Computed values

| Compound | Space group | Theory | Result |
|---|---|---|---|
| ErPO4 (erbium phosphate) | I4_1/amd, No. 141 | vdW-DF-cx | unit cell volume 279.6 Å³; number of formula units Z 4; volume per atom 11.65 Å³ |
| sodium indium bromide (NaInBr2) | I4_1/amd, No. 141 | HSE06+D3 | cell volume V 487.7 Å³; number of atoms in the cell 16; volume per atom 30.48 Å³ |